When CaV2O4 (space group P21/c, no. 14) is calculated with r2SCAN+U, the field gradient Vzz (Ca) is -1.30 ×10²¹ V/m², the field gradient's asymmetry (Ca) is 0.71, the quadrupole coupling size (Ca) is 1.28 MHz and the highest NQR line (Ca) is 0.260 MHz.

We ran r2SCAN+rVV10 on AlPoCl (space group Pnnm) and found that its field gradient Vzz (Cl) is 11.9 ×10²¹ V/m², its field gradient's asymmetry (Cl) is 0.04, its quadrupole coupling size (Cl) is 23.5 MHz and its highest NQR line (Cl) is 11.8 MHz.

When YbY2S4 (space group I-42d, no. 122) is calculated with r2SCAN meta-GGA, the field gradient Vzz (Y) is 6.91 ×10²¹ V/m², the field gradient's asymmetry (Y) is 0.22, the field gradient Vzz (S) is 1.62 ×10²¹ V/m², the field gradient's asymmetry (S) is 0.65, the quadrupole coupling size (S) is 2.72 MHz and the highest NQR line (S) is 1.45 MHz.

When Na6HfO5 (space group I4mm, no. 107) is calculated with r2SCAN meta-GGA, the field gradient Vzz (Hf) is 26.8 ×10²¹ V/m², the field gradient's asymmetry (Hf) is 0.00, the quadrupole coupling size (Hf) is 2180 MHz and the highest NQR line (Hf) is 467 MHz.

When Ru2MnAl (space group P4/mmm) is calculated with r2SCAN meta-GGA, the field gradient Vzz (Ru) is 2.84 ×10²¹ V/m², the field gradient's asymmetry (Ru) is 0.50, the quadrupole coupling size (Ru) is 31.6 MHz, the highest NQR line (Ru) is 9.08 MHz, the field gradient Vzz (Mn) is 0.36 ×10²¹ V/m² and the field gradient's asymmetry (Mn) is 0.00.

We ran r2SCAN+U on K2NpCl6 (space group C2/m, no. 12) and found that its field gradient Vzz (K) is -0.78 ×10²¹ V/m², its field gradient's asymmetry (K) is 0.36, its quadrupole coupling size (K) is 1.14 MHz and its highest NQR line (K) is 0.583 MHz.

When Mg8Sn3Ge (space group Pm-3m, no. 221) is calculated with r2SCAN meta-GGA, the field gradient Vzz (Ge) is 0.00 ×10²¹ V/m².

When Ca3Pd4Sn2P2 (space group P-3m1, no. 164) is calculated with r2SCAN meta-GGA, the field gradient Vzz (Sn) is -4.03 ×10²¹ V/m², the field gradient's asymmetry (Sn) is 0.00, the field gradient Vzz (P) is -0.13 ×10²¹ V/m² and the field gradient's asymmetry (P) is 0.00.

We ran r2SCAN+rVV10 on Rb3NaU2Se6 (space group C2/m) and found that its field gradient Vzz (Na) is 0.30 ×10²¹ V/m², its field gradient's asymmetry (Na) is 0.37, its quadrupole coupling size (Na) is 0.751 MHz and its highest NQR line (Na) is 0.384 MHz.

When CoNi8Ir2 (space group C2/m, no. 12) is calculated with r2SCAN meta-GGA, the field gradient Vzz (Co) is -2.51 ×10²¹ V/m², the quadrupole coupling size (Co) is 25.5 MHz and the highest NQR line (Co) is 5.05 MHz.

When LaZn2Ga2 (space group I4/mmm, no. 139) is calculated with r2SCAN meta-GGA, the field gradient Vzz (La) is 6.00 ×10²¹ V/m², the field gradient's asymmetry (La) is 0.00, the quadrupole coupling size (La) is 29.9 MHz, the highest NQR line (La) is 6.41 MHz, the field gradient Vzz (Zn) is -3.53 ×10²¹ V/m² and the field gradient's asymmetry (Zn) is 0.00.

When LiAgTeCl6 (space group P-31c) is calculated with r2SCAN+rVV10, the field gradient Vzz (Te) is 0.89 ×10²¹ V/m², the field gradient's asymmetry (Te) is 0.00, the field gradient Vzz (Cl) is 16.9 ×10²¹ V/m², the field gradient's asymmetry (Cl) is 0.42, the quadrupole coupling size (Cl) is 33.3 MHz and the highest NQR line (Cl) is 17.1 MHz.